Calculated properties

* DyCo₁₂B₆ in R3̄m, No. 166: r2SCAN formation enthalpy -0.3 eV atom⁻¹
* Ba₂CaAs₂ in Ibam, No. 72: HSE06 formation enthalpy -1.3 eV atom⁻¹
* Cu₃SbSe₃ in Pnma, No. 62: r²SCAN+D3 formation enthalpy -0.2 eV atom⁻¹ [experiment: formation enthalpy -164 kJ/mol (298 K, EMF)]
* tungstic oxide (WO₃) in P4̄2₁c, No. 114, without spin polarization: r2SCAN formation enthalpy -2.3 eV atom⁻¹ [experiment: WO3 (P21/c): formation enthalpy -201.45 kcal/mol (298 K, yellow form)]